First-principles data

## Zr₂WRu₅B₂ (space group P4/mbm, tetragonal), 99Ru Mössbauer parameters
r2SCAN meta-GGA results
average Mössbauer isomer shift (IS) referenced to ruthenium metal: -0.11 mm/s

## Sc₂ZrRu₃ (space group P3̄m1, trigonal), 99Ru Mössbauer parameters
r2SCAN meta-GGA results
average Mössbauer isomer shift (IS) referenced to ruthenium metal: -0.09 mm/s

## Y₆Ru₅Ga (space group Immm, orthorhombic), 99Ru Mössbauer parameters
r2SCAN meta-GGA results
average Mössbauer isomer shift (IS) referenced to ruthenium metal: -0.17 mm/s

## La₂Ru₃RhSi₄ (space group P4̄m2, tetragonal), 99Ru Mössbauer parameters
r2SCAN meta-GGA results
average Mössbauer isomer shift (IS) referenced to ruthenium metal: -0.29 mm/s